DFT results

At the DD-RSH-CAM level, Si on B's site in Ca2SiB2O7 (P-421m) shows a trap level E_t − E_v (+/−) of 7.10 eV, a trap depth E_c − E_t (+/−) of 2.68 eV, a trap level E_t − E_v (−/3−) of 8.07 eV and a trap depth E_c − E_t (−/3−) of 1.71 eV.

According to r2SCAN meta-GGA, Mg6Pd5Sn (Immm) has an elastic tensor component C44 of 59.4 GPa, an elastic tensor component C55 of 16.1 GPa and an elastic tensor component C66 of 60.4 GPa.

At the DFT (PBEsol) level, the (111) surface of Fr2PdBr6 (Fm-3m) (6.2 Å film) shows a CBM depth below vacuum of 4.95 eV.

According to HSE06 hybrid DFT, C15H13N5O2 (Pc) has a theoretical minimum direct energy gap of 3.79 eV and a theoretical energy gap including spin-orbit interaction of 3.51 eV.

According to PET-OMat-S (machine-learned potential), Hg4SSeTe2 (Amm2) (remark: without LO-TO splitting) has a highest optical phonon frequency at Γ of 201 cm⁻¹.

According to r2SCAN with HSE06 band edges, an As antisite on the Ga site (AsGa) in Ga7AlAs8 (F-43m) (4a (0, 0, 0), allowed μ_i giving the lowest defect ΔH_f) (remark: further charges may be stable) has a defect formation energy of the +2 charge state for E_F at the valence band edge of 0.38 eV, a defect formation energy of the +1 charge state for E_F at the valence band edge of 0.74 eV and a defect formation energy of the 0 charge state for E_F at the valence band edge of 1.54 eV.

According to r2SCAN+rVV10, Pt2TeSe4 (P2_1/m) has a ρ of 8.64 g cm⁻³, an energy relative to competing phases of 15 meV/atom, a crystal binding energy relative to isolated atoms of 4.02 eV atom⁻¹ and a D(E_F) of 0.07 per eV per atom.

According to r2SCAN+rVV10, Cs2SeCl2F4 (I4/mmm) has an energy offset between the first and second valence bands of 1.21 eV.

At the HSE06 hybrid DFT level, Rb2GeS3 (C2/m) shows a theoretical minimum direct energy gap of 3.49 eV.

At the r2SCAN meta-GGA level, YIrPO (P4/nmm) (remark: metallic, and in good metals electrons carry most of the heat) shows an electronic thermal conductivity LσT at 300 K (Wiedemann–Franz) of 16 W/m·K, a bulk/shear modulus ratio of 2.21, a longitudinal speed of sound of 4.94 km s⁻¹, a v_t of 2.62 km s⁻¹, a mean sound speed of 2.93 km s⁻¹, a Debye temperature (Θ_D) of 350 K and a κ_min of 0.91 W/m·K.

According to r2SCAN with HSE06 band edges, substitutional Li on the Mg site (LiMg) in magnesium orthotellurate (Mg3TeO6) (R-3) has a number of unpaired electrons in the +2 charge state of 1, a number of unpaired electrons in the +1 charge state of 0.00, a number of unpaired electrons in the 0 charge state of 1 and a number of unpaired electrons in the -1 charge state of 0.00.

According to r2SCAN meta-GGA, Na4SeS (P4/mmm) has an effective mass of conduction electrons within the a–b plane of 0.30 m_0 and an electron effective mass along c of 0.29 m_0.

According to r2SCAN meta-GGA, Hf2BSe (R-3m) has a hafnium 5d density of states at the Fermi energy per eV per hafnium atom of 0.45, a boron 2p density of states at the Fermi energy per eV per boron atom of 0.12 and a selenium 4p density of states at the Fermi energy per eV per selenium atom of 0.097.

At the r2SCAN meta-GGA level, β-Dy2B4O9 (remark: 4f levels left out) shows an energy above the convex hull of 17 meV/atom and a ρ of 6.21 g cm⁻³.

According to r2SCAN meta-GGA, CaHfCu4Al2 (P-6m2) has a bare intraband plasma frequency ħω_p of 3.98 eV, a minimum unscreened ħω_p over polarizations of 2.23 eV, a lowest plasmon energy of 13.77 eV, an α_s (opaque sample) of 44 %, a fraction of daylight transmitted by a 10-nm-thick film of 28 % and a spectral extent of optical hyperbolicity of 0.11 eV.

At the HSE06 hybrid DFT level, Ba2ZrSe4 (I4/mmm) shows an electronic dielectric constant of 7.17, an optical index n of 2.68, a n_max − n_min of 0.176, a reflectance R (hν < E_g) of 0.208 and an α_e of 35.1 Å³ per formula unit.